Simulation summary

r2SCAN meta-GGA predicts that LaTiP2 (space group R-3m, rhombohedral) has a cell volume (hexagonal axes) of 248.4 Å³ and a number of atoms in the cell of 12. r2SCAN meta-GGA predicts that PbGe2Si5 (space group Pmm2) has a cell volume of 182.3 Å³ and a number of formula units Z of 1. r2SCAN-L gives ScNbMoGa (space group P4mm) a cell volume (Z = 1) of 70.34 Å³ and a volume per atom of 17.59 Å³. HISS gives Rb2AgRhH6 (space group P-3m1) a cell volume of 166.5 Å³ and a number of formula units Z of 1. GGA-PBEsol gives Ba3Zn2Ge2 (space group Immm) a cell volume of 414.5 Å³, a number of atoms in the cell of 14 and a volume per atom of 29.61 Å³. HSEsol gives B1 rubidium chloride a cell volume of 279.6 Å³ and a number of atoms in the cell of 8. MACE-MPA-0 (machine-learned potential) gives Cs<sub>3</sub>CuF<sub>5</sub> (space group P4/mbm) a cell volume (Z = 2) of 428.3 Å³ and a volume per atom of 23.79 Å³. r2SCAN meta-GGA predicts that SmNi2Si2 (space group I4/mmm, tetragonal) has a cell volume of 152.4 Å³ and a number of formula units Z of 2.